We ran isotropic Eliashberg theory in r2SCAN on PdSi in P2_13 and found that its isotropic Migdal–Eliashberg critical temperature is 0.1 K. As measured, PdSi (B31, Pnma) has a superconducting temperature of 0.93 K.